Calculated properties

rhombohedral MgSnP2 (R3m) by PBE+D3(BJ) -> cell volume V (hexagonal axes, Z = 3) 296.5 Å³
cubic Sc3GeN (Pm-3m) by PET-OMat-S (machine-learned potential) -> cell volume V 83.61 Å³, number of formula units Z 1, volume per atom 16.72 Å³